Simulation summary

When trigonal LiLaCdSb2 (lithium lanthanum cadmium antimonide) (P3m1, trigonal) is calculated with r²SCAN, the static dielectric constant is 23.0.
When HfZrSi2O8 (I-4m2) (+1.2% uniaxial strain along [100]) is calculated with PBE, the static dielectric constant is 13.1.